Task: estimate the MS-PBEl result for orthorhombic Ca3PbSe4 (Pmmm, #47).
Answer: volume of the conventional unit cell (8 atoms) 223.3 Å³

Task: estimate the DFT (PBEsol) result for orthorhombic Hf6AlInP2 (Amm2, #38).
Answer: volume of the conventional unit cell 395.2 Å³ and number of formula units Z 2

Task: estimate the r2SCAN+rVV10 result for rhombohedral SbAsSe3 (R3m, #160).
Answer: volume of the conventional unit cell (hexagonal axes) 375.9 Å³ and number of formula units Z 3

Task: estimate the PBE+D3(BJ) result for tetragonal Li2AlGaI8 (I-42m, #121).
Answer: volume of the conventional unit cell 811.7 Å³, number of formula units Z 2 and volume per atom 33.82 Å³

Q: What does DFT (PBEsol) give for tetragonal HfCd (P4/nmm, #129)?
A: The volume of the conventional unit cell (Z = 2) is 82.48 Å³.

Q: What does DFT (r2SCAN) give for trigonal SrCaZn2Ga2 (P-3m1, #164)?
A: The volume of the conventional unit cell is 135.6 Å³ and the number of formula units Z is 1.

Q: What does DFT (PBEsol) give for rhombohedral LaYO2 (R-3m, #166)?
A: The volume of the conventional unit cell (hexagonal axes, Z = 3) is 244.0 Å³ and the volume per atom is 20.33 Å³.

Task: estimate the hybrid DFT (HSE06) result for monoclinic ordered Mg0.2Zn0.8O (C2/m, #12).
Answer: volume of the conventional unit cell 193.4 Å³ and number of atoms in the cell 20

Task: estimate the r2SCAN+D4 result for rhombohedral LiCd(OH)3 (R3c, #161).
Answer: volume of the conventional unit cell (hexagonal axes) 410.9 Å³ and number of atoms in the cell 48

Task: estimate the r2SCAN+rVV10 result for monoclinic Sc3SeS2 (C2/m, #12).
Answer: volume of the conventional unit cell (Z = 4) 442.1 Å³

Task: estimate the DFT (r2SCAN) result for rhombohedral MnCo5Ga4 (R-3m, #166).
Answer: volume of the conventional unit cell (hexagonal axes) 350.1 Å³, number of formula units Z 3 and volume per atom 11.67 Å³

Q: What does DFT (r2SCAN) give for tetragonal In2SnTe (P4/nmm, #129)?
A: The volume of the conventional unit cell (Z = 2) is 244.4 Å³.

Task: estimate the GFN1-xTB (tight binding) result for trigonal ordered NbS0.5Se1.5 (P-3m1, #164).
Answer: volume of the conventional unit cell (12 atoms) 208.8 Å³

Q: What does DFT (PBEsol) give for orthorhombic SnGeSi4 (Imm2, #44)?
A: The volume of the conventional unit cell is 271.0 Å³, the number of formula units Z is 2 and the volume per atom is 22.59 Å³.

Q: What does SCAN give for tetragonal Sr2Pd (I4/mcm, #140)?
A: The volume of the conventional unit cell (Z = 4) is 399.8 Å³.

Q: What does MACE-MPA-0 (machine-learned potential) give for cubic NaZrRhSn (F-43m, #216)?
A: The volume of the conventional unit cell (16 atoms) is 291.3 Å³.

Task: estimate the DFT (r2SCAN) result for CuGe2As3 (Imm2).
Answer: volume of the conventional unit cell (Z = 2) 264.1 Å³

Task: estimate the r2SCAN+rVV10 result for tetragonal Zr2Mn4ZnN2 (I4mm, #107).
Answer: volume of the conventional unit cell 238.9 Å³ and number of formula units Z 2

Task: estimate the DFT (r2SCAN) result for monoclinic IrCo3Ni (Cm, #8).
Answer: volume of the conventional unit cell (Z = 2) 117.6 Å³ and volume per atom 11.76 Å³

Q: What does DFT (PBE) give for LiMnTiO4 (C2/c)?
A: The volume of the conventional unit cell is 299.9 Å³ and the number of atoms in the cell is 28.

Task: estimate the DFT (PBEsol) result for rhombohedral Pb5C4Ge (R3m, #160).
Answer: volume of the conventional unit cell (hexagonal axes, 30 atoms) 621.8 Å³

Q: What does DFT (r2SCAN) give for Ba6AmO8 (Fm-3m)?
A: The volume of the conventional unit cell is 1293 Å³ and the number of formula units Z is 4.

Q: What does rev-vdW-DF2 give for LiOH (P4/nmm)?
A: The volume of the conventional unit cell is 53.17 Å³ and the number of formula units Z is 2.

Q: What does DFT (r2SCAN) give for half-Heusler yttrium platinum bismuth?
A: The volume of the conventional unit cell (12 atoms) is 301.2 Å³.

Task: estimate the DFT (r2SCAN) result for tetragonal Ag2ZnHfTe4 (I-4, #82).
Answer: volume of the conventional unit cell 513.1 Å³, number of atoms in the cell 16 and volume per atom 32.07 Å³

Q: What does r2SCANh give for Cr2SiO4 (Fddd)?
A: The volume of the conventional unit cell is 610.4 Å³ and the number of atoms in the cell is 56.

Q: What does DFT (r2SCAN) give for CaRe3B4 (P63/m)?
A: The volume of the conventional unit cell is 177.6 Å³, the number of formula units Z is 2 and the volume per atom is 11.10 Å³.

Task: estimate the r2SCAN+SOC result for Ta5Nb (Cmmm).
Answer: volume of the conventional unit cell 216.4 Å³, number of atoms in the cell 12 and volume per atom 18.03 Å³

Task: estimate the PET-OMAD-S (machine-learned potential) result for trigonal Ti5NbC3 (P31m, #157).
Answer: volume of the conventional unit cell (Z = 1) 117.8 Å³

Q: What does DFT (PBEsol) give for orthorhombic SnSi4C5 (Imm2, #44)?
A: The volume of the conventional unit cell is 225.7 Å³ and the number of formula units Z is 2.

Q: What does DFT (r2SCAN) give for rhombohedral Sc4RuPd2Zn (R-3m, #166)?
A: The volume of the conventional unit cell (hexagonal axes, Z = 3) is 422.4 Å³.

Q: What does hybrid DFT (HSE06) give for tetragonal dibismuth tetroxide (P42/mnm, #136)?
A: The volume of the conventional unit cell is 90.96 Å³, the number of atoms in the cell is 6 and the volume per atom is 15.16 Å³.